First-principles data

crystal	space group	experiment	functional	energy of formation [eV/atom]
KLa₂NbO₆ (potassium lanthanum niobium oxide)	R3, no. 146	-	GGA-PBEsol	-3.04
Ca-Pt-Al compound CaPt₂Al₂	P4/nmm, no. 129	-	r²SCAN	-1.10
MgMoN2	R3m	-	r²SCAN	-1.05
AgCoF₃ (silver cobalt fluoride)	R3̄c, no. 167	-	r2SCAN+U	-1.89
cubic Laves phase YbAl₂	-	-	r²SCAN	-0.49
Ce5 Li5 N12 Si4	P4̄b2, no. 117	-	r²SCAN	-1.38
MgCdHg2S4	Pm	-	HSE	-0.68
beta-MnB	-	formation enthalpy -75.3 kJ/mol (298 K)	r²SCAN	-0.47